Within r2SCAN + SOC, Y4Fe2InGe4 in C2/m is found to have an upper bound on (BH)_max of 13 kJ/m³ and a spin part of the magnetisation of 0.26 T.

alpha-MnBi was studied in r2SCAN + SOC, where its upper bound on (BH)_max equals 179 kJ/m³ and its spin part of the magnetisation equals 0.95 T. In experiments on it, the saturation magnetisation is 0.855 T (extrapolated to 0 K).